When MnNbS4 in P2/m is calculated with r²SCAN+rVV10, the energy above hull is 81 meV/atom, the cohesive energy is 4.70 eV/atom, the states at Fermi level is 0.34 per eV per atom, the unenhanced Sommerfeld coefficient is 4.86 mJ/(mol K²) and the density is 3.85 g/cm³.
We ran r²SCAN+U on cobalt(II) hexafluorosilicate (CoSiF6) in R-3 and found that its isochoric heat capacity (50 K) is 21.6 J/(mol K), its isochoric heat capacity (100 K) is 60.0 J/(mol K), its isochoric heat capacity (200 K) is 117.6 J/(mol K), its isochoric heat capacity (298 K) is 149.6 J/(mol K), its isochoric heat capacity (600 K) is 184.0 J/(mol K) and its isochoric heat capacity (1000 K) is 193.6 J/(mol K).
When RhCoFeV in Pmmm is calculated with PBEsol+DMFT, the electronic heat capacity coefficient γ is 22.424 mJ/(mol K²).
When Al₂CuCo₃ in P3m1 (external pressure of 4.5 GPa) is calculated with PBEsol+DMFT, the electronic heat capacity coefficient γ is 40.722 mJ/(mol K²).
We ran r²SCAN+rVV10 on InEu₃O in Pm-3m and found that its energy above hull is 0.0 meV/atom, its cohesive energy is 4.10 eV/atom, its states at Fermi level is 1.80 per eV per atom, its unenhanced Sommerfeld coefficient is 21.15 mJ/(mol K²) and its density is 7.81 g/cm³.
We ran r²SCAN+rVV10 on non-crystalline IGO (Ga:In = 62:38) (remark: a learned potential made the glass) and found that its vibrational entropy at 300 K is 2.47 k_B per atom and its zero-point energy is 67.0 meV/atom.
When GaMnCrC in R3m is calculated with r²SCAN, the energy above hull is 38 meV/atom, the cohesive energy is 4.39 eV/atom, the states at Fermi level is 0.29 per eV per atom, the unenhanced Sommerfeld coefficient is 2.76 mJ/(mol K²) and the density is 6.87 g/cm³.
We ran r²SCAN on MgRhAu2 in P4/mmm and found that its energy above hull is 24 meV/atom, its cohesive energy is 3.86 eV/atom, its states at Fermi level is 0.52 per eV per atom, its unenhanced Sommerfeld coefficient is 4.92 mJ/(mol K²), its density is 13.46 g/cm³ and its formation energy with spin-orbit coupling is -0.375 eV/atom.
When CaSrNBr in P2/m is calculated with PET-OMAD-S (machine-learned potential), the mean linear thermal expansion coefficient at 300 K is 18.12 10⁻⁶/K, the mean Grüneisen parameter at 300 K is 1.600, the heat capacity at constant pressure at 300 K is 94.60 J/(mol K) and the entropy at 298.15 K is 132.64 J/(mol K).
We ran PBEsol+DMFT on Ta2Mn3Si in P63/mmc and found that its electronic heat capacity coefficient γ is 50.568 mJ/(mol K²).
We ran r²SCAN on AlAuCe in Pnma and found that its energy above hull is 0.0 meV/atom, its cohesive energy is 4.43 eV/atom, its states at Fermi level is 0.95 per eV per atom, its unenhanced Sommerfeld coefficient is 6.75 mJ/(mol K²), its density is 8.98 g/cm³ and its formation energy with spin-orbit coupling is -0.798 eV/atom.
We ran PBEsol+DMFT on molybdenum ditelluride (MoTe2) in C2/m and found that its electronic heat capacity coefficient γ is 2.130 mJ/(mol K²).
We ran r²SCAN on TaAu5 in C2/m and found that its energy above hull is 64 meV/atom, its cohesive energy is 4.17 eV/atom, its states at Fermi level is 0.42 per eV per atom, its unenhanced Sommerfeld coefficient is 5.88 mJ/(mol K²), its density is 18.29 g/cm³ and its formation energy with spin-orbit coupling is 0.000 eV/atom.
When CaY3Mn4O12 in Pm is calculated with r²SCAN+U, the energy above hull is 2 meV/atom, the states at Fermi level is 0.07 per eV per atom, the unenhanced Sommerfeld coefficient is 3.4 mJ/(mol K²) and the density is 5.39 g/cm³.
We ran r²SCAN+rVV10 on non-crystalline tin-germanium-sulfur (15 at.% Sn, 50 at.% Ge and 35 at.% S) (remark: a learned potential made the glass) and found that its vibrational entropy at 300 K is 4.27 k_B per atom and its zero-point energy is 32.2 meV/atom.
We ran r²SCAN on AuPr₂P₂O in C2/m (remark: 4f levels left out) and found that its energy above hull is 0.0 meV/atom, its states at Fermi level is 0.07 per eV per atom, its unenhanced Sommerfeld coefficient is 0.96 mJ/(mol K²), its density is 7.47 g/cm³ and its formation energy with spin-orbit coupling is -1.839 eV/atom.
When Al₃NiIr₂Ti₃ in P-62m is calculated with PBEsol+DMFT, the electronic heat capacity coefficient γ is 5.085 mJ/(mol K²).
We ran r²SCAN on Ti3Nb2Co2 in C2/m and found that its energy above hull is 123 meV/atom, its cohesive energy is 5.31 eV/atom, its states at Fermi level is 0.61 per eV per atom, its unenhanced Sommerfeld coefficient is 10.08 mJ/(mol K²) and its density is 6.90 g/cm³.
When RhCa₆Ba₂ in Fm-3m is calculated with r²SCAN, the energy above hull is 11 meV/atom, the cohesive energy is 2.58 eV/atom, the states at Fermi level is 1.05 per eV per atom, the unenhanced Sommerfeld coefficient is 22.23 mJ/(mol K²) and the density is 2.64 g/cm³.
We ran r²SCAN, harmonic, at constant volume on Ca2CuAg in Amm2 and found that its harmonic heat capacity at 298 K by r2SCAN is 96.8 J/(mol K).
When SnCu₂LaN in Cmcm is calculated with r²SCAN, the energy above hull is 70 meV/atom, the cohesive energy is 4.50 eV/atom, the states at Fermi level is 0.26 per eV per atom, the unenhanced Sommerfeld coefficient is 3.05 mJ/(mol K²), the density is 7.53 g/cm³ and the formation energy with spin-orbit coupling is -0.542 eV/atom.
When LaFe3Ga2 in P6/mmm is calculated with r²SCAN, the energy above hull is 258 meV/atom, the cohesive energy is 4.09 eV/atom, the states at Fermi level is 0.70 per eV per atom, the unenhanced Sommerfeld coefficient is 9.90 mJ/(mol K²) and the density is 7.48 g/cm³.
We ran r²SCAN on strontium zinc tungstate (Sr2ZnWO6) in P2₁/c and found that its vibrational entropy (50 K) is 19 J/(mol K), its vibrational entropy (100 K) is 69 J/(mol K), its vibrational entropy (200 K) is 163 J/(mol K), its vibrational entropy (298 K) is 237 J/(mol K), its vibrational entropy (600 K) is 391 J/(mol K) and its vibrational entropy (1000 K) is 514 J/(mol K).
When magnesium tetrafluoroborate (Mg(BF4)2) in C2/m is calculated with r²SCAN+rVV10, the isochoric heat capacity (50 K) is 42 J/(mol K), the isochoric heat capacity (100 K) is 86 J/(mol K), the isochoric heat capacity (200 K) is 146 J/(mol K), the isochoric heat capacity (298 K) is 185 J/(mol K), the isochoric heat capacity (600 K) is 239 J/(mol K) and the isochoric heat capacity (1000 K) is 260 J/(mol K).
When a (10-10)-oriented surface of RuTa₂N₃ in P-62m (8.9 Å thick film) is calculated with PBEsol+DMFT, the electronic heat capacity coefficient γ is 8.208 mJ/(mol K²).
We ran r²SCAN on In₃RhBa₃ in C2/m and found that its energy above hull is 34 meV/atom, its cohesive energy is 3.19 eV/atom, its states at Fermi level is 0.58 per eV per atom, its unenhanced Sommerfeld coefficient is 9.52 mJ/(mol K²) and its density is 5.89 g/cm³.
We ran r²SCAN on Ru₂MgLa₆ in C2/m and found that its energy above hull is 29 meV/atom, its cohesive energy is 4.44 eV/atom, its states at Fermi level is 0.61 per eV per atom, its unenhanced Sommerfeld coefficient is 12.87 mJ/(mol K²) and its density is 6.60 g/cm³.
When strontium aluminosilicate (SrAl2Si2O8) in C2/c is calculated with r²SCAN, the vibrational entropy (50 K) is 18 J/(mol K), the vibrational entropy (100 K) is 58 J/(mol K), the vibrational entropy (200 K) is 142 J/(mol K), the vibrational entropy (298 K) is 216 J/(mol K), the vibrational entropy (600 K) is 389 J/(mol K) and the vibrational entropy (1000 K) is 540 J/(mol K).
We ran PBEsol+DMFT on Sc5Co in C2/m and found that its electronic heat capacity coefficient γ is 20.952 mJ/(mol K²).
When non-crystalline germanium-silicon-tellurium-selenium (11 at.% Ge, 5 at.% Si, 68 at.% Te and 16 at.% Se) is calculated with r²SCAN+rVV10 (remark: a learned potential made the glass), the vibrational entropy at 300 K is 5.68 k_B per atom and the zero-point energy is 21.8 meV/atom.
When Pb₃CuY₅ in P6₃/mcm is calculated with r²SCAN, the energy above hull is 22 meV/atom, the cohesive energy is 4.31 eV/atom, the states at Fermi level is 0.67 per eV per atom, the unenhanced Sommerfeld coefficient is 14.13 mJ/(mol K²), the density is 7.70 g/cm³ and the formation energy with spin-orbit coupling is -0.665 eV/atom.
When GaIrMn in I4mm is calculated with PBEsol+DMFT (remark: not the ground state), the electronic heat capacity coefficient γ is 27.543 mJ/(mol K²).